Calculated properties

At the PBEsol, harmonic, at constant volume level, tetragonal Ba4Bi2O [#107] (element: Ba) shows a harmonic lattice specific heat at 298 K computed with the PBEsol functional of 170.1 J/(mol K).

At the PBEsol, harmonic, at constant volume level, hexagonal LiDyS2 [#186] shows a harmonic lattice specific heat at 298 K computed with the PBEsol functional of 92.0 J/(mol K).

According to PBEsol, harmonic, at constant volume, BaHoCu2O5 [P4/mmm] has a harmonic lattice specific heat at 298 K computed with the PBEsol functional of 189.9 J/(mol K).

According to PBEsol, harmonic, at constant volume, hexagonal Zr3Nb2Ge3B [#193] has a harmonic lattice specific heat at 298 K computed with the PBEsol functional of 200.7 J/(mol K).

At the PBEsol, harmonic, at constant volume level, hexagonal NbBeB [#187] shows a harmonic lattice specific heat at 298 K computed with the PBEsol functional of 47.7 J/(mol K).

At the PBEsol, harmonic, at constant volume level, orthorhombic NaFe4S4 [#65] (element: Fe) shows a harmonic lattice specific heat at 298 K computed with the PBEsol functional of 190.8 J/(mol K).

At the PBEsol, harmonic, at constant volume level, orthorhombic HfPdAu2 [#31] (element: Au) shows a harmonic lattice specific heat at 298 K computed with the PBEsol functional of 97.2 J/(mol K).

At the PBEsol, harmonic, at constant volume level, rocksalt scandium monoselenide (ScSe) (at: L) shows a harmonic lattice specific heat at 298 K computed with the PBEsol functional of 47.2 J/(mol K).

According to PBEsol, harmonic, at constant volume, cubic Li2RhPb [#216] has a harmonic lattice specific heat at 298 K computed with the PBEsol functional of 89.6 J/(mol K).

According to PBEsol, harmonic, at constant volume, cubic GdAg4In [#216] has a harmonic lattice specific heat at 298 K computed with the PBEsol functional of 145.8 J/(mol K).

According to PBEsol, harmonic, at constant volume, HoAg2In [Fm-3m] has a harmonic lattice specific heat at 298 K computed with the PBEsol functional of 97.6 J/(mol K).

At the PBEsol, harmonic, at constant volume level, rhombohedral LiCoNbSe4 [#160] shows a harmonic lattice specific heat at 298 K computed with the PBEsol functional of 162.4 J/(mol K).

According to PBEsol, harmonic, at constant volume, Na3VO4·3H2O [R3] has a harmonic lattice specific heat at 298 K computed with the PBEsol functional of 250 J/(mol K).

According to PBEsol, harmonic, at constant volume, tetragonal ZrSnTe [#129] (element: Te) has a harmonic lattice specific heat at 298 K computed with the PBEsol functional of 72.0 J/(mol K).

At the PBEsol, harmonic, at constant volume level, trigonal LiBe2As2 [#164] shows a harmonic lattice specific heat at 298 K computed with the PBEsol functional of 104.5 J/(mol K).

According to PBEsol, harmonic, at constant volume, tetragonal ScNiAl5 [#123] has a harmonic lattice specific heat at 298 K computed with the PBEsol functional of 154.0 J/(mol K).

According to PBEsol, harmonic, at constant volume, orthorhombic zirconium monogermanide (ZrGe) [#63] (element: Ge) has a harmonic lattice specific heat at 298 K computed with the PBEsol functional of 46.6 J/(mol K).

At the PBEsol, harmonic, at constant volume level, rhombohedral CoGeF6 [#148] shows a harmonic lattice specific heat at 298 K computed with the PBEsol functional of 163.2 J/(mol K).

According to PBEsol, harmonic, at constant volume, hexagonal ZrAl [#187] has a harmonic lattice specific heat at 298 K computed with the PBEsol functional of 45.6 J/(mol K).

According to PBEsol, harmonic, at constant volume, tetragonal Zr2N [#136] has a harmonic lattice specific heat at 298 K computed with the PBEsol functional of 62.4 J/(mol K).

At the PBEsol, harmonic, at constant volume level, ZrRuSb [P63mc] (element: Sb) shows a harmonic lattice specific heat at 298 K computed with the PBEsol functional of 71.4 J/(mol K).

According to PBEsol, harmonic, at constant volume, tetragonal Cs4UO5 [#87] has a harmonic lattice specific heat at 298 K computed with the PBEsol functional of 223 J/(mol K).

At the PBEsol, harmonic, at constant volume level, orthorhombic CsAc2CuSe3S [#63] (element: Cu) shows a harmonic lattice specific heat at 298 K computed with the PBEsol functional of 193.6 J/(mol K).

At the PBEsol, harmonic, at constant volume level, monoclinic CsAg2F7 [#15] shows a harmonic lattice specific heat at 298 K computed with the PBEsol functional of 216 J/(mol K).